Computed values

- ZnTe (zinc telluride) (space group F-43m): Boltzmann equation in r²SCAN+rVV10 anisotropy factor κ_lat(max)/κ_lat(min) at T = 300 K from the BTE with the r2SCAN meta-GGA 1.00, minimum principal component of κ_ph(300 K) from the BTE at the r²SCAN level 20.56 W/(m·K), mean relative phonon linewidth at 300 K (dispersion-corrected r2SCAN) 1.1 %, direction-averaged lattice contribution to the thermal conductivity at 300 K from Boltzmann transport theory at the r2SCAN level 20.56 W/(m·K) [experimental value: thermal conductivity 0.18 W/(cm K) (300 K, lattice part)]
- Gd3GaO (space group Pm-3m): Boltzmann equation in r²SCAN (remark: without scattering by electrons or spins; metallic, and in good metals electrons carry most of the heat; the lattice part leaves out scattering by electrons, so may be too high) anisotropy factor κ_lat(max)/κ_lat(min) at T = 300 K from the BTE with the r2SCAN meta-GGA 1.00, lattice thermal conductivity along the least conductive direction at 300 K (r2SCAN) 4.01 W/(m·K), direction-averaged lattice contribution to the thermal conductivity at 300 K from Boltzmann transport theory at the r2SCAN level 4.01 W/(m·K)
- γ-manganese monosulfide (space group P63mc): Boltzmann equation in r²SCAN (remark: without scattering by spins) anisotropy factor κ_lat(max)/κ_lat(min) at T = 300 K from the BTE with the r2SCAN meta-GGA 1.05, lattice thermal conductivity along the least conductive direction at 300 K (r2SCAN) 16.5 W/(m·K), direction-averaged lattice contribution to the thermal conductivity at 300 K from Boltzmann transport theory at the r2SCAN level 16.76 W/(m·K)
- patrónite (vanadium tetrasulphide): Boltzmann equation in r²SCAN+rVV10 (remark: without scattering by spins) anisotropy factor κ_lat(max)/κ_lat(min) at T = 300 K from the BTE with the r2SCAN meta-GGA 17.44, minimum principal component of κ_ph(300 K) from the BTE at the r²SCAN level 1.04 W/(m·K), direction-averaged lattice contribution to the thermal conductivity at 300 K from Boltzmann transport theory at the r2SCAN level 6.75 W/(m·K), average κ_lat (r2SCAN+vdW, 300 K, grain size 20 nm) 2.72 W/(m·K)
- MnScO3 (space group P21/c): Boltzmann equation in r²SCAN (remark: without scattering by spins) anisotropy factor κ_lat(max)/κ_lat(min) at T = 300 K from the BTE with the r2SCAN meta-GGA 1.43, minimum principal component of κ_ph(300 K) from the BTE at the r²SCAN level 2.52 W/(m·K), r²SCAN-calculated mean κ_ph at 300 K 3.16 W/(m·K)
- ordered Mg0.2Zn0.8O (space group P3m1): Boltzmann equation in r²SCAN anisotropy factor κ_lat(max)/κ_lat(min) at T = 300 K from the BTE with the r2SCAN meta-GGA 1.88, minimum principal component of κ_ph(300 K) from the BTE at the r²SCAN level 19.00 W/(m·K), mean phonon Γ/ω at 300 K (r2SCAN BTE) 0.82 %, direction-averaged lattice contribution to the thermal conductivity at 300 K from Boltzmann transport theory at the r2SCAN level 30.19 W/(m·K)